Simulation summary

Task: estimate the r2SCAN+rVV10 result for ZrCuIn [P6₃/mmc].
Answer: unit cell volume (6 atoms) 108.6 Å³

Task: estimate the LAK result for Na₂Zn₂Al₇P₉ [Imm2].
Answer: volume of the conventional unit cell 839.2 Å³ and number of formula units Z 2

Task: estimate the DFT-PBEsol result for Cd₄SSe₂Te [Amm2].
Answer: unit cell volume 458.5 Å³ and number of formula units Z 2

Task: estimate the MACE-MPA-0 (machine-learned potential) result for MnCo₂PtNi₄ [P4/mmm].
Answer: volume of the unit cell 95.12 Å³ and number of formula units Z 1

Q: What does DFT (r2SCAN) give for Nb3CoAl3Ge2 [P-62m]?
A: The unit cell volume (9 atoms) is 136.2 Å³ and the volume per atom is 15.14 Å³.

Q: What does DFT (r2SCAN) give for PrHg₄Zn₂ [I4/mmm]?
A: The unit cell volume (Z = 2) is 304.2 Å³ and the volume per atom is 21.73 Å³.

Task: estimate the DFT (r2SCAN) result for LaFe₂C₂ [I4/mmm].
Answer: volume of the unit cell 123.2 Å³ and number of atoms in the cell 10

Q: What does DFT (r2SCAN) give for BaMn(SO₄)₂ [P321]?
A: The cell volume V is 172.4 Å³ and the number of formula units Z is 1.

Task: estimate the r2SCAN+rVV10 result for KZn(BH₄)₃ [R3].
Answer: cell volume V (hexagonal axes) 553.4 Å³, number of formula units Z 3 and volume per atom 10.85 Å³

Task: estimate the r2SCAN0 result for Ru2VGe [Fm-3m].
Answer: volume of the conventional unit cell 210.2 Å³, number of atoms in the cell 16 and volume per atom 13.14 Å³

Q: What does DFT-PBEsol give for sodium bisulfide [I4/m]?
A: The volume of the unit cell is 397.3 Å³, the number of atoms in the cell is 24 and the volume per atom is 16.55 Å³.

Task: estimate the DFT (r2SCAN) result for LaRuB₄ [Pbam].
Answer: volume of the unit cell 267.4 Å³, number of formula units Z 4 and volume per atom 11.14 Å³

Q: What does DFT (LDA) give for TaRuSb [F4̄3m]?
A: The conventional cell volume (Z = 4) is 224.1 Å³.

Q: What does hybrid DFT (HSE06) give for Zr₂SnN [P6₃/mmc]?
A: The cell volume V (Z = 2) is 136.9 Å³.

Task: estimate the MACE-MPA-0 (machine-learned potential) result for TaPd6Ni2 [C2/m].
Answer: cell volume V 262.6 Å³ and number of atoms in the cell 18

Task: estimate the PBEsol+D3(BJ)+SOC result for In₂Al₂PSb₂As [Pmm2].
Answer: volume of the conventional unit cell 214.5 Å³ and number of formula units Z 1